Computed values

| Crystal | Space group | Method | Result |
|---|---|---|---|
| monoclinic Zr<sub>5</sub>HfN<sub>5</sub> | C2/m, no. 12 | r²SCAN | hyperbolic spectral bandwidth Δ(ħω) 0.00 eV; average interband ε₂ between 800 and 2500 nm 39 |
| tetragonal CuTa<sub>4</sub>Ge | P4/mcc, no. 124 | r²SCAN | ε<sub>2</sub> at 3 eV excluding the intraband (Drude) term 17; ε<sub>2</sub> at 5 eV excluding the intraband (Drude) term 11 |